Simulation summary

With r2SCAN, we obtain for Sc3ZrN3 in I-43m a cell volume V of 747.6 Å³ and a number of atoms in the cell of 56.
With r2SCAN, we obtain for La4Al2O in I4/mmm a unit cell volume of 404.3 Å³ and a number of formula units Z of 2.
With PBEsol, we obtain for GeZr3C3Sn in Amm2 a unit-cell volume of 296.4 Å³, a number of formula units Z of 2 and a volume per atom of 18.52 Å³.
Calculations on TaTiSi in I4/mmm with HSE06 yield a cell volume V (Z = 4) of 185.9 Å³ and a volume per atom of 15.49 Å³.
With PET-MAD-S 1.6 (machine-learned potential), we obtain for Pb3C2Ge in I-4m2 a unit cell volume (12 atoms) of 275.3 Å³.
Calculations on Cs2YF5 in P4/mmm with r2SCAN yield a cell volume V of 202.0 Å³ and a number of formula units Z of 1.
Calculations on La2Mn3ZnGe4 in P42/mcm with r2SCAN yield a volume of the conventional unit cell of 393.8 Å³ and a number of atoms in the cell of 20.
With r2SCAN, we obtain for Cs4BaU3O12 in Im-3m a unit cell volume (40 atoms) of 729.2 Å³.